WC gives Pt3Ni4 (R3m) (remark: doubtful: it includes the strain energy of another functional's geometry) an enthalpy of formation of 0.0 eV per atom.
r2SCAN+D3 gives tetragonal Cr5B3 (I4/mcm) an enthalpy of formation of -0.3 eV per atom. Experiment gives it a formation enthalpy of -248.9 kJ/mol (tetragonal, 298 K).
PBEsol predicts that monoclinic Pb3Ti2SnO9 (Cm) has an enthalpy of formation of -2.1 eV per atom.
r2SCAN+rVV10 predicts that BaCaAu2As2 (Pnnm) has an enthalpy of formation of -1.0 eV per atom.
r2SCAN gives monoclinic Sr8Pt2Au (C2/m) an enthalpy of formation of -0.5 eV per atom.
r2SCAN predicts that La3SnO6 (R-3) has an enthalpy of formation of -3.1 eV per atom.
r2SCAN gives Cu3CeBi2 (P-3m1) an enthalpy of formation of -0.1 eV per atom.
r2SCAN gives tetragonal Ca2MgMn2As2O2 (I4/mmm) an enthalpy of formation of -1.8 eV per atom.
PET-OMat-S (machine-learned potential) gives orthorhombic RhPd3 (Cmmm) an enthalpy of formation of 0.1 eV per atom.
r2SCAN predicts that orthorhombic Zr4Co3Ru (Pmmm) has an enthalpy of formation of -0.4 eV per atom.
TM predicts that tetragonal FeNi5Al (P4/mmm) (remark: not the ground state; doubtful: it includes the strain energy of another functional's geometry) has an enthalpy of formation of 0.0 eV per atom.
r2SCAN predicts that BiP5O14 (Pnma) has an enthalpy of formation of -2.2 eV per atom.
PET-OMat-S (machine-learned potential) gives monoclinic Li2CaLa3Co3Cu3 (C2) an enthalpy of formation of 0.0 eV per atom.
r2SCAN gives monoclinic YSc2Fe (P2_1/m) an enthalpy of formation of 0.1 eV per atom.
r2SCAN+D4 predicts that tetragonal KNa3S2 (P-4m2) (remark: doubtful: it includes the strain energy of another functional's geometry) has an enthalpy of formation of -1.3 eV per atom.
PBEsol predicts that monoclinic AgH3NBr (P2_1/m) has an enthalpy of formation of -0.4 eV per atom.